Calculated properties

NaMnBi (P4/nmm); DFT (r2SCAN); net magnetisation per formula unit 0.00 Bohr magnetons
GdPd2In (Immm); hybrid DFT (HSE06) (remark: another spin order may be lower); net moment 7.34 μB/formula unit
HfO2 (Pca21); DFT (r2SCAN); net magnetic moment 0.00 μB per formula unit
defect chalcopyrite CdGa$_{2}$Te$_{4}$ (I-4); r2SCAN+rVV10; magnetic moment 0.00 μB/formula unit
CoPtNi$_{2}$ (Cmmm); DFT (r2SCAN) (remark: another spin order may be lower); magnetic moment 3.77 μB/formula unit
CuNiMnO$_{4}$ (P4$_{3}$22); r2SCAN+U; net moment 4.00 μB/formula unit
Tc$_{6}$CoIr$_{3}$ (P2$_{1}$/m); DFT (r2SCAN); net magnetic moment 0.00 μB/formula unit
LuRu$_{2}$Sn (Fm-3m); DFT (r2SCAN); magnetic moment 0.00 μB/formula unit